- orthorhombic Y4GeCBi [#63]: r2SCAN meta-GGA N(E_F) 0.55 per eV per atom
- monoclinic intermetallic Hf2Rh3Al9 [#15]: r2SCAN meta-GGA N(E_F) 0.11 per eV per atom
- orthorhombic intermetallic BaRhIn3 [#62]: r2SCAN meta-GGA N(E_F) 0.54 per eV per atom
- tetragonal intermetallic Ca3Bi5 [#119]: r2SCAN+rVV10 N(E_F) 0.43 per eV per atom
- tetragonal intermetallic La2ScMg [#99]: r2SCAN meta-GGA N(E_F) 0.97 per eV per atom
- tetragonal zirconium palladium antimonide (ZrPd7Sb2) [#139]: r2SCAN meta-GGA N(E_F) 0.32 per eV per atom
- tetragonal intermetallic Ca3LaZn4 [#123]: r2SCAN meta-GGA N(E_F) 0.63 per eV per atom
- monoclinic intermetallic Rh6PdPt [#12]: r2SCAN meta-GGA N(E_F) 1.38 per eV per atom
- orthorhombic intermetallic SrRhAl4 [#51]: r2SCAN meta-GGA N(E_F) 0.27 per eV per atom
- monoclinic intermetallic Ti6PdAl3 [#11]: r2SCAN meta-GGA N(E_F) 0.62 per eV per atom
- orthorhombic lanthanum platinum boride (La2Pt8B) [#38]: r2SCAN meta-GGA N(E_F) 0.31 per eV per atom
- trigonal ordered Mg0.5Zn1.5IrGe [#156]: r2SCAN meta-GGA N(E_F) 0.17 per eV per atom
- Ba4Bi3FeO12 [Im-3m]: r2SCAN+U N(E_F) 0.11 per eV per atom
- rhombohedral intermetallic Ca3Ag8Bi [#160]: r2SCAN meta-GGA N(E_F) 0.45 per eV per atom
- cubic intermetallic HfNiRuGa [#216]: r2SCAN meta-GGA N(E_F) 0.58 per eV per atom
- tetragonal barium palladium gold germanide (Ba2PdAu4Ge3) [#115]: r2SCAN meta-GGA N(E_F) 0.47 per eV per atom